First-principles data

With PET-MAD-S 1.6 (machine-learned potential), we obtain for Ti4InGeN2 (space group P-6m2) a unit cell volume (Z = 1) of 108.7 Å³ and a volume per atom of 13.59 Å³. Calculations on cubic SiB6 with revPBE yield a unit cell volume of 71.54 Å³, a number of formula units Z of 1 and a volume per atom of 10.22 Å³. With DFT-LDA, we obtain for HfZrBr4Cl4 (space group P2, no. 3) a volume of the unit cell (10 atoms) of 257.5 Å³. Calculations on Nb8Ag (space group I4/mmm) with HSE06 hybrid DFT yield a cell volume (18 atoms) of 321.0 Å³. With r2SCAN+rVV10, we obtain for Lu2In3P5 (space group Cmc2_1, no. 36) a unit cell volume (40 atoms) of 862.4 Å³. Calculations on ordered MgSe0.5Te0.5 (space group Pmn2_1, no. 31) with rSCAN yield a cell volume of 237.6 Å³, a number of atoms in the cell of 8 and a volume per atom of 29.70 Å³. With PET-OMAD-S (machine-learned potential), we obtain for Al6P5As (space group P-4m2) a unit-cell volume (12 atoms) of 250.1 Å³. With GGA-PBEsol, we obtain for CaAl2S4 (space group I422) a conventional cell volume (Z = 2) of 296.5 Å³. Calculations on Rh2CoGe (space group I4/mmm, no. 139) with vdW-DF2 yield a volume of the unit cell of 116.7 Å³ and a number of formula units Z of 2. With GGA-PBEsol, we obtain for MnCoO2 (space group I41/amd) a unit-cell volume (16 atoms) of 151.3 Å³ and a volume per atom of 9.457 Å³. With MACE-MPA-0 (machine-learned potential), we obtain for LaLuO3 (space group P2_1/m, no. 11) a volume of the unit cell of 146.2 Å³, a number of atoms in the cell of 10 and a volume per atom of 14.62 Å³. With r2SCAN meta-GGA, we obtain for Ca10(AsO4)6Se (space group P-3, no. 147) a unit cell volume (41 atoms) of 575.6 Å³.